DFT results

Calculations on YNi2RhGa4 (R-3m, rhombohedral) with DFT (r2SCAN) yield an average volume of yttrium atoms by Bader partitioning of 16.7 Å3, an average volume of nickel atoms by Bader partitioning of 14.3 Å3, an average volume of rhodium atoms by Bader partitioning of 16.2 Å3 and an average volume of gallium atoms by Bader partitioning of 15.9 Å3.
Calculations on SrMgAl2Ge2 (P-3m1) with DFT (r2SCAN) yield an average volume of strontium atoms by Bader partitioning of 20.2 Å3, an average volume of magnesium atoms by Bader partitioning of 6.8 Å3, an average volume of aluminum atoms by Bader partitioning of 16.5 Å3 and an average volume of germanium atoms by Bader partitioning of 34.8 Å3.
With r2SCAN+U, we obtain for Cu[B(OH)4]Cl (P4/n, tetragonal) an average volume of copper atoms by Bader partitioning of 9.7 Å3, an average volume of hydrogen atoms by Bader partitioning of 2.2 Å3, an average volume of boron atoms by Bader partitioning of 1.1 Å3, an average volume of oxygen atoms by Bader partitioning of 13.9 Å3 and an average volume of chlorine atoms by Bader partitioning of 30.5 Å3.
With DFT (r2SCAN), we obtain for In3Ga12Sn (P4/mmm) an average volume of indium atoms by Bader partitioning of 22.6 Å3, an average volume of gallium atoms by Bader partitioning of 19.7 Å3 and an average volume of tin atoms by Bader partitioning of 23.3 Å3.
With DFT (r2SCAN), we obtain for MgAg9Zn2 (P4/mmm, tetragonal) an average volume of magnesium atoms by Bader partitioning of 6.1 Å3, an average volume of silver atoms by Bader partitioning of 18.7 Å3 and an average volume of zinc atoms by Bader partitioning of 13.9 Å3.
Calculations on BeP2O6 (C2221) with DFT (r2SCAN) yield an average volume of beryllium atoms by Bader partitioning of 1.3 Å3, an average volume of phosphorus atoms by Bader partitioning of 2.8 Å3 and an average volume of oxygen atoms by Bader partitioning of 17.1 Å3.
With DFT (r2SCAN), we obtain for Tb3ReB7 (Cmcm, orthorhombic) an average volume of terbium atoms by Bader partitioning of 15.2 Å3, an average volume of rhenium atoms by Bader partitioning of 14.8 Å3 and an average volume of boron atoms by Bader partitioning of 10.2 Å3.
With r2SCAN+rVV10, we obtain for Rb6MgS4 (P63mc, hexagonal) an average volume of rubidium atoms by Bader partitioning of 28.9 Å3, an average volume of magnesium atoms by Bader partitioning of 6.4 Å3 and an average volume of sulfur atoms by Bader partitioning of 41.5 Å3.
With r2SCAN+U, we obtain for La4Mn5Si4O22 (C2/m, monoclinic) an average volume of lanthanum atoms by Bader partitioning of 17.9 Å3, an average volume of manganese atoms by Bader partitioning of 7.8 Å3, an average volume of silicon atoms by Bader partitioning of 2.8 Å3 and an average volume of oxygen atoms by Bader partitioning of 13.5 Å3.
With DFT (r2SCAN), we obtain for AgV4S8 (C2/m, monoclinic) an average volume of silver atoms by Bader partitioning of 18.4 Å3, an average volume of vanadium atoms by Bader partitioning of 8.9 Å3 and an average volume of sulfur atoms by Bader partitioning of 24.1 Å3.
With r2SCAN+rVV10, we obtain for ScTe2 (C2/m, monoclinic) an average volume of scandium atoms by Bader partitioning of 11.9 Å3 and an average volume of tellurium atoms by Bader partitioning of 33.7 Å3.
With DFT (r2SCAN), we obtain for SrCa5 (Cm) an average volume of strontium atoms by Bader partitioning of 34.5 Å3 and an average volume of calcium atoms by Bader partitioning of 44.4 Å3.